DFT results

We ran r2SCAN+U on BiCr2TiO8 (space group Cmmm, No. 65) (remark: has imaginary modes) and found that its most imaginary phonon frequency is -388 cm-1.
We ran optB86b-vdW on La2YCu3O6 (space group C2/m, No. 12) (remark: doubtful) and found that its hole mass (harmonic mean over directions) is 1.960 m_e.
When cubic ZnSe2(100) on a cubic CdSe(100) substrate is calculated with r2SCAN+rVV10, the work of separation is 0.508 J/m², the shortest distance across is 3.03 Å and the interface dipole is -0.218 eV.
When Ba4CaF10 (space group I4/m, No. 87) is calculated with r2SCAN, the strongest infrared line is 189 cm-1, the strongest infrared line's intensity is 1178 km/mol, the total infrared intensity is 3483 km/mol and the highest polar longitudinal frequency is 365 cm-1.
When hexagonal MoS2(0001) on a cubic GaP(110) substrate is calculated with r2SCAN+rVV10, the work of separation is 0.27 J/m², the shortest distance across is 3.38 Å and the interface dipole is 0.07 eV.
We ran r2SCANh on ordered In0.25Ga0.25Al0.5N (space group Amm2, No. 38) ((001) biaxial strain, ε∥ = -1.5%, ε⊥ = 0) and found that its calculated smallest direct gap is 2.964 eV.
When Cd6S2Se3Te (space group Cm, No. 8) is calculated with PBEsol+D3(BJ)-ATM, the calculated smallest direct gap is 0.256 eV.
When a missing As atom in ordered ZnGeAs0.5P1.5 (space group C2, No. 5) is calculated with r2SCAN with HSE06 band edges (remark: further charges may be stable), the emission width at 300 K (electron capture at charge 0) is 0.27 eV.